Computed values

r2SCAN+U run on monoclinic Ti₃V₂O₉ (C2/c, monoclinic) finished: volume of the conventional unit cell = 581.3 Å³, number of formula units Z = 4, volume per atom = 10.38 Å³
PET-MAD-S 1.6 (machine-learned potential) run on tetragonal Ga₂NP (P4̄m2, tetragonal) finished: volume of the conventional unit cell (Z = 2) = 122.8 Å³
DFT-HSE06 run on monoclinic Co₂Pt₃Ni₄ (C2/m, monoclinic) finished: volume of the conventional unit cell = 237.0 Å³, number of formula units Z = 2
MACE-MPA-0 (machine-learned potential) run on tetragonal Zn₂SSe (P4̄m2, tetragonal) finished: volume of the conventional unit cell = 87.75 Å³, number of formula units Z = 1
SevenNet-l3i5 (machine-learned potential) run on monoclinic Mg₃Al₂Si₃N₈ (Pm, monoclinic) finished: volume of the conventional unit cell = 173.5 Å³, number of atoms in the cell = 16, volume per atom = 10.85 Å³
rev-vdW-DF2 run on trigonal MgAl₂SiO₆ (P3̄m1, trigonal) finished: volume of the conventional unit cell (10 atoms) = 102.2 Å³
DFT-PBE run on monoclinic Zn₇Cu₃ (C2, monoclinic) finished: volume of the conventional unit cell = 273.6 Å³, number of atoms in the cell = 20
DFT-r2SCAN run on orthorhombic Ti₉N (Cmmm, orthorhombic) finished: volume of the conventional unit cell = 316.2 Å³, number of formula units Z = 2